r²SCAN predicts that Sc2Fe3Ga4 (space group Fmmm) has a shortest Fe–Fe distance of 2.52 Å, a nearest-neighbour bond length d(Fe–Ga) of 2.54 Å and a nearest-neighbour bond length d(Sc–Ga) of 2.93 Å.
HSE predicts that IrAgCs$_{2}$Cl$_{6}$ (space group Fm$\bar{3}$m, no. 225) has a calculated band gap E<sub>g</sub> of 2.15 eV.
r²SCAN predicts that K<sub>4</sub>H<sub>3</sub>F (space group I4/mmm, #139) (at a pressure of 3 GPa) has a wavenumber of the lowest-lying optical phonon at the Brillouin zone centre (negative if imaginary) of 81.59 cm^-1, a ⟨ε<sub>∞</sub>⟩ of 2.482, an orientationally averaged refractive index in the long-wavelength limit of 1.575 and a signed birefringence (n<sub>ε</sub> − n<sub>ω</sub>) of -0.003.
HSE predicts that Sc4Zr2N3S3 (space group C2/c) has a calculated band gap E<sub>g</sub> of 0.00 eV.